Within DFT (r2SCAN), Ge4 Ir3 La2 Mg1 [P-4m2] is found to have a resistivity times mean free path along worst axis of 43.5 ×10⁻¹⁶ Ω m².
Within DFT (r2SCAN), TiW7 [P4/mmm] (remark: without LO-TO splitting) is found to have a top optical phonon of 311 cm-1.
Within DFT (r2SCAN), In2 Rh2 Zn1 [Immm] is found to have a colour CIELAB (L*) of 78, a colour CIELAB (a*) of -1, a colour CIELAB (b*) of 10 and a colour CIELAB (C*) of 10.
Within vdW-DF-cx, Mo3 Ni1 Ru2 [P-6m2] (remark: doubtful: it includes the strain energy of another functional's geometry) is found to have an energy of formation of 0.10 eV/atom.